Simulation summary

Formula & Space group & Method & Decomposition energy ΔEd (compound minus competing phases) [meV/atom] & Density of states at the Fermi level [per eV per atom] \\
\hline
LiGe & Cmcm & r²SCAN & 42 & 0.22 \\